First-principles data

r2SCAN predicts that zirconium telluride (Zr2Te) (space group C2/m, monoclinic) has a CIE 1976 lightness of 78, a redness (a*) of -2, a yellowness (b*) of 1 and a CIELAB chroma C* of 2.
PBEsol predicts that Ga2CS (space group I-42d, tetragonal) (-3.6% biaxial strain in the (100) plane, other dimensions held) has a lowest q = 0 optical phonon frequency ν_opt (minus sign if imaginary) of 108.9 cm⁻¹, an average high-frequency dielectric constant of 7.779 and a n_avg (long-wavelength limit, mean over directions) of 2.789.
r²SCAN+rVV10 gives scandium niobium antimonide (ScNbSb) (space group I4/mmm, tetragonal) a ΔEf of -0.7 eV atom⁻¹.
r²SCAN+U predicts that NaCuMnCl6 (space group P312) has a theoretical band gap of 0.0 eV.
r2SCAN predicts that the Sr-Au-Ga compound Sr3Au4Ga2 (space group C2/m, monoclinic) has a shear modulus of 19.7 GPa, a tensile modulus of 52.7 GPa, a Poisson's ratio (μ) of 0.34, a calculated density of 8.91 g cm⁻³, a K of 53.8 GPa and a Ranganathan–Ostoja-Starzewski anisotropy index of 0.57.